Calculated properties

We ran N12 on BaN3Cl in #11 and found that its conventional cell volume is 191.8 Å³ and its number of atoms in the cell is 10.

When ScBe12 in #139 is calculated with PBE, the unit cell volume (Z = 2) is 234.3 Å³.

When CrPd9Au2 in #123 is calculated with MACE-MPA-0 (machine-learned potential), the unit-cell volume is 188.9 Å³ and the number of atoms in the cell is 12.

When PbHgF6 in I4122 is calculated with PBEsol, the cell volume (32 atoms) is 417.3 Å³.

We ran PBEsol on LaMnSi in #129 and found that its volume of the conventional unit cell is 118.4 Å³, its number of formula units Z is 2 and its volume per atom is 19.74 Å³.

When Cs2CdZrO4 in I-4 is calculated with PBEsol, the cell volume is 340.2 Å³ and the number of formula units Z is 2.

We ran PET-OMAD-S (machine-learned potential) on ScZrSnC in #187 and found that its unit cell volume (8 atoms) is 141.3 Å³.

When Ga2PAs in #31 is calculated with PBEsol, the unit-cell volume (8 atoms) is 170.8 Å³.